Task: estimate the r2SCAN result for NbTa$_{8}$ in I4/mmm.
Answer: cell volume (Z = 2) 325.9 Å³ and volume per atom 18.10 Å³

Q: What does MACE-MPA-0 (machine-learned potential) give for Li$_{2}$YLuS$_{4}$ in I$\bar{4}$m2?
A: The cell volume (16 atoms) is 320.1 Å³ and the volume per atom is 20.01 Å³.

Task: estimate the r2SCAN result for CaY2Sn2 in P4/mbm.
Answer: cell volume 289.8 Å³, number of atoms in the cell 10 and volume per atom 28.98 Å³

Q: What does PBEsol give for LiRhAl$_{2}$ in Fm$\bar{3}$m?
A: The cell volume is 213.9 Å³ and the number of atoms in the cell is 16.

Q: What does r²SCAN+rVV10 give for RbZnScTe$_{3}$ in Cmcm?
A: The cell volume (Z = 4) is 761.0 Å³.

Task: estimate the r2SCAN result for ZrPtZn$_{2}$ in Fm$\bar{3}$m.
Answer: cell volume 249.4 Å³, number of atoms in the cell 16 and volume per atom 15.59 Å³

Q: What does r²SCAN+rVV10 give for C$_{3}$H$_{20}$N$_{4}$S$_{10}$ in Fmm2?
A: The cell volume is 1997 Å³ and the number of atoms in the cell is 148.

Task: estimate the LDA result for GaAlAs$_{2}$ in Cm.
Answer: cell volume 531.3 Å³ and number of formula units Z 6

Task: estimate the r2SCAN result for SrMo$_{2}$O$_{7}$ in P$\bar{1}$.
Answer: cell volume 562.0 Å³ and number of formula units Z 4

Task: estimate the r²SCANh result for chalcopyrite magnesium germanium arsenide.
Answer: cell volume 391.7 Å³, number of formula units Z 4 and volume per atom 24.48 Å³

Q: What does PBE+D3(BJ) give for CoNiO$_{4}$ in P2/m?
A: The cell volume is 60.17 Å³, the number of atoms in the cell is 6 and the volume per atom is 10.03 Å³.

Q: What does r2SCAN give for Sn$_{2}$Te$_{5}$ in C2/m?
A: The cell volume is 472.6 Å³ and the number of formula units Z is 2.

Task: estimate the r2SCAN result for Ca$_{2}$La$_{2}$MgTi$_{3}$O$_{12}$ in P1.
Answer: cell volume (Z = 1) 234.8 Å³

Q: What does r2SCAN give for CoGaSe$_{3}$ in Pnma?
A: The cell volume (Z = 4) is 448.6 Å³.

Task: estimate the r2SCAN result for RbCaZnF$_{6}$ in Imma.
Answer: cell volume (36 atoms) 547.9 Å³

Task: estimate the r²SCAN+rVV10 result for Dy2O2I in P-3m1.
Answer: cell volume 97.90 Å³ and number of atoms in the cell 5

Task: estimate the PBEsol result for Sn$_{3}$ZnSeTe$_{3}$ in Amm2.
Answer: cell volume (16 atoms) 467.9 Å³ and volume per atom 29.24 Å³

Q: What does LDA give for rock-salt germanium monosulfide in Fm$\bar{3}$m?
A: The cell volume (Z = 4) is 147.8 Å³.

Q: What does r2SCAN give for NaGaS$_{2}$ in I$\bar{4}$2d?
A: The cell volume (Z = 4) is 366.9 Å³.

Q: What does PBEsol give for Ta$_{12}$SnAu$_{3}$ in Fm$\bar{3}$?
A: The cell volume is 1126 Å³, the number of formula units Z is 4 and the volume per atom is 17.59 Å³.

Task: estimate the PBEsol result for Al$_{2}$In$_{2}$SnO$_{8}$ in C2/m.
Answer: cell volume 330.7 Å³, number of formula units Z 2 and volume per atom 12.72 Å³

Q: What does r2SCAN give for LaNiCuSn$_{2}$ in P4/nmm?
A: The cell volume (Z = 2) is 209.8 Å³ and the volume per atom is 20.98 Å³.

Q: What does r2SCAN give for Zr$_{3}$AuS in Cmcm?
A: The cell volume is 403.2 Å³ and the number of atoms in the cell is 20.

Task: estimate the PBEsol result for CdSn$_{5}$Se$_{6}$ in C2/m.
Answer: cell volume 618.0 Å³ and number of atoms in the cell 24

Q: What does r2SCAN give for Tm$_{2}$PdPtAs$_{2}$ in P$\bar{4}$m2?
A: The cell volume is 127.0 Å³ and the number of atoms in the cell is 6.

Task: estimate the r²SCAN+D3(BJ)-ATM result for SrMgO4 in C2.
Answer: cell volume (12 atoms) 145.6 Å³

Task: estimate the r2SCAN result for FeNi$_{7}$ in P4/mmm.
Answer: cell volume 85.36 Å³ and number of atoms in the cell 8

Task: estimate the PBEsol result for AlNi in C2/m.
Answer: cell volume 251.9 Å³ and number of atoms in the cell 20

Task: estimate the r2SCAN result for VCrZn$_{4}$ in F$\bar{4}$3m.
Answer: cell volume (24 atoms) 339.4 Å³ and volume per atom 14.14 Å³

Task: estimate the OFR2 result for LuPt$_{5}$As in P4/mmm.
Answer: cell volume (7 atoms) 115.7 Å³

Q: What does HSE06 give for NbWCN in I4$_{1}$md?
A: The cell volume is 169.0 Å³ and the number of atoms in the cell is 16.

Task: estimate the r²SCAN+U result for monoclinic CsBaCo2O5 (cesium barium cobalt oxide) in Cm.
Answer: cell volume 304.4 Å³ and number of formula units Z 2